DFT results

| crystal | space group | system | functional | remark | result |
|---|---|---|---|---|---|
| AlPd2Ca8 | C2/m | - | r²SCAN | - | real part of the dielectric function at 633 nm -8.7; dielectric loss factor ε″ at 633 nm wavelength 8.9 |
| Na2NiSe2 | Cmc21 | - | r²SCAN shifted to the HSE06 gap | - | refractive index in the long-wavelength limit 2.44; high-frequency dielectric constant ε∞ 5.95; n(589 nm) 2.73; zero-frequency electronic birefringence Δn(0) 0.542; 589 nm birefringence 0.740; direct optical absorption onset E_onset at 1 μm⁻¹ 2.47 eV |
| Ga2In2IrCa | Pmma | - | r²SCAN | - | plasma frequency ωp 3.56 eV; rms band velocity at the Fermi level 7.17 ×10⁵ m/s; resistivity–mean free path product (ρλ) 29.2 ×10⁻¹⁶ Ω m²; lowest plasma frequency ωp 2.99 eV; largest intraband plasma frequency 4.34 eV; ρλ product along the best axis 19.4 ×10⁻¹⁶ Ω m² |
| Ru2BaO8 | Fddd | - | r²SCAN | - | G 12 GPa; E 33 GPa |
| CrCaF6 | R-3 | neutral fluorine-site vacancy, vs. pure elements, 32 atoms/cell | PBEsol | - | defect formation energy 3.13 eV |
| CuIrRh14 | Amm2 | Mössbauer signal from 193Ir nuclei | r²SCAN | - | Ir Mössbauer isomer shift with respect to iridium metal 0.71 mm/s |
| Mn2MgNa2O6 | R-3 | - | r²SCAN+U | - | mean-field transition temperature TMF 68 K; θCW 68 K |
| Tl4CdHgSi2Te8 | P-42m | - | HSE06 | doubtful | k at 589 nm 0.743 |